First-principles data

AMSET, without screening, in r2SCAN with spin-orbit coupling gives Ba₃ThTe₇ (Imm2, no. 44) (temperature: 300, carriers: electrons, doping: 19) a μn at room temperature from AMSET of 59 cm²/Vs, a S (AMSET, ne = 10¹⁹ cm⁻³, T = 300 K) of -287 uV/K and an n-type PF_max at room temperature calculated with AMSET of 8.6 μW/(cm K²).

PBEsol gives ErAlP₂O₈ (I4̄m2, no. 119) (on the lattice of ErScP2O8) a theoretical energy gap of 0.63 eV.

r2SCAN predicts that Pb₂TcF₈ (C2/m, no. 12) has a mean-field ordering temperature of 2.8 K, a paramagnetic Curie temperature θp of -5.1 K, a width of the magnon spectrum of 0.69 meV, a maximum magnon velocity v_max of 0.52 km/s and a minimum spin-wave velocity of 0.04 km/s.

PBEsol predicts that La₂Fe₂Ag (Cmmm, no. 65) has a heat of formation of 0.00 eV/atom.

r2SCAN predicts that Hf₃AuCN (P3̄m1, no. 164) has a lightness (L*) of 78, a CIE 1976 a* coordinate of -1, a b* of 10 and a CIELAB chroma C* of 10.

r2SCAN+U predicts that SrFeBP2O8(OH)2 (C2/c) has a H–O nearest-neighbor distance of 0.99 Å, a B–O nearest-neighbor distance of 1.46 Å, a P–O nearest-neighbor distance of 1.50 Å, a Fe–O nearest-neighbor distance of 1.99 Å and a Sr–O nearest-neighbor distance of 2.55 Å.

r2SCAN gives Y₂Ni (Cmc2₁, no. 36) an Y–Ni nearest-neighbor distance of 2.81 Å.

r2SCAN+U gives CeVO₃ (P2₁/c, no. 14) a n(O 2p) per atom summed over filled states of 4.9 and an occupied O 2p band centre relative to the VBM of -4.70 eV.

r2SCAN+U predicts that NiGeO3 (Pmma) (remark: has imaginary modes; without LO-TO splitting) has an ω_max(Γ) of 854 cm^-1.

r2SCANh gives In₁₄CrGe₆S₂₈ (P1, no. 1) (remark: the magnetic order is undecided) a largest site-resolved magnetic moment of 3.43 Bohr magnetons and a net magnetization of 0.04 T.

r2SCAN predicts that La₂O₂(CN₂) (P3̄m1, no. 164) (at 300 K) has a wavenumber below which vibrational modes carry 50% of the heat current of 71 cm^-1 and a wavenumber below which vibrational modes carry 90% of the heat current of 148 cm^-1.

G₀W₀@r2SCAN (with r2SCAN's spin-orbit coupling added) gives ZnCN₂ (I4̄2d, no. 122) a theoretical direct bandgap Eg,dir (G0W0 with SOC) of 6.04 eV and a theoretical minimum direct gap minus fundamental gap from G0W0 with spin-orbit coupling of 0.41 eV.

r2SCAN predicts that MnHf2N4 (P63/mmc) has a ρ_calc of 9.71 g/cc, an energy above the convex hull of competing phases of 121 meV per atom, a cohesive energy (E_coh) of 6.31 eV/atom and an electronic density of states at the Fermi level N(EF) of 0.23 per eV per atom.

r2SCAN+rVV10 with HSE06 band edges gives a Mg-on-In substitution (Mg_In) in In₇GaP₈ (F4̄3m, no. 216) (site 24g at 0.0 0.25 0.25, in the growth that favours it most) a defect formation energy at mid-gap of 0.52 eV.

r2SCAN predicts that Nb₃W₃Mo₃Mn₂Fe (Imm2, no. 44) (remark: doubtful) has a DOS near EF (about ±0.4 eV) of 0.561 states/eV per atom, a spin polarisation of the electronic states near the Fermi level of 12.03 %, a highest Gamma-point phonon wavenumber of the calculated cell of 269.5 cm^-1, a maximum spin magnetic moment on a single atom of 2.303 Bohr magnetons and an alloy formation enthalpy from the F4̄3m parent compounds NbWMoMn and NbWMoFe of 3.950 meV per atom.

r2SCAN gives MgTiSiO₅ (P1, no. 1) a mean Bader charge on magnesium atoms of 1.78 e, a mean Bader charge on titanium atoms of 2.40 e, a mean Bader charge on silicon atoms of 3.31 e and a mean Bader charge on oxygen atoms of -1.50 e.

r2SCAN predicts that CdSbP (I2₁2₁2₁, no. 24) has a Debye temperature from elastic constants of 227.7 K.

r2SCAN gives Fe7Zn (P4/mmm) an elastic shear modulus of 51 GPa and a Young modulus of 137 GPa.

r2SCAN predicts that Sc₂WO₆ (P321, no. 150) (remark: signs depend on the cell's orientation) has a second-order nonlinear coefficient d11 of -1.19 pm/V.

r2SCAN predicts that Be₂Si₂Sb₃P (C2, no. 5) has a largest principal value of the r2SCAN BTE lattice thermal conductivity tensor at room temperature of 57.04 W/mK.

HSE06 gives AgFeF₄ (Pmna, no. 53) a theoretical smallest direct gap of 3.27 eV.

r2SCAN+U predicts that Ba₂Cu₂P₂Te₂O₁₃ (C2/c, no. 15) has an absolute value of the spin moment μS at the Cu site (SOC included) of 0.72 Bohr magnetons.

r2SCAN predicts that NbFeGe (P4/nmm) has a magnetic moment of 0.00 μB/atom.

LDA gives MgTa₂B₆ (P6/mmm, no. 191) a V/N of 8.8 Å3/atom.

r2SCAN + spin-orbit coupling predicts that CH₆MnN₁₀ (P2₁/c, no. 14) has a MCA constant of 0.025 MJ/m³ and an E_MCA of 0.030 meV per magnetic atom.

r2SCAN predicts that WFePt₂ (P4/mmm, no. 123) has a heat of formation of -0.28 eV/atom.

r2SCAN gives Ba₃Ga₄Al₂ (C2/m, no. 12) an absorption cross section per unit volume of a small sphere in water from 400 to 700 nm of 14 μm²/μm³ and an absorption cross section per unit volume of a small sphere in water from 700 to 1350 nm of 6.1 μm²/μm³.

HSE06 gives CsLiMnTe2 (I-4m2) (+1.6% biaxial strain in the (001) plane, other dimensions held) (remark: not the ground state) an average nearest-neighbor distance of 3.065 Å, a shortest Cs nearest-neighbour distance of 4.082 Å and a longest Cs bond length in the first coordination shell of 4.082 Å.

r2SCAN predicts that D03 Fe₃Co (Fm3̄m, no. 225) has an rms vibrational amplitude of iron along a single axis at T = 298 K of 0.060 Å and an rms vibrational amplitude of cobalt along a single axis at T = 298 K of 0.060 Å.

r2SCAN predicts that PdAl₄Ge (I4₁/amd, no. 141) has a Vzz(Pd) of 0.27 ×10²¹ V/m², an asymmetry parameter η of the Pd EFG tensor of 0.00, an absolute value of the nuclear quadrupole coupling constant of palladium of 4.35 MHz, a highest Pd NQR frequency of 1.30 MHz, a Vzz(Al) of -2.90 ×10²¹ V/m² and an asymmetry parameter η of the Al EFG tensor of 0.62.

r2SCAN predicts that SrAg₄In (F4̄3m, no. 216) (remark: metallic, and in good metals electrons carry most of the heat) has a Wiedemann–Franz electronic thermal conductivity at room temperature of 34 W/mK, a Pugh ratio (K/G) of 2.85, a longitudinal sound velocity vL of 3.50 km/s, a sound velocity vT (shear mode) of 1.71 km/s, a Debye sound velocity vD of 1.92 km/s, a Debye temperature TD of 206 K and an amorphous limit of the lattice thermal conductivity of 0.50 W/mK.

r2SCAN predicts that PrAsSe (P4/nmm, no. 129) has a Vzz(As) of -36.2 ×10²¹ V/m², an asymmetry parameter η of the As EFG tensor of 0.00, an absolute value of the nuclear quadrupole coupling constant of arsenic of 272 MHz, a highest As NQR frequency of 136 MHz, a Vzz(Se) of -3.85 ×10²¹ V/m² and an asymmetry parameter η of the Se EFG tensor of 0.00.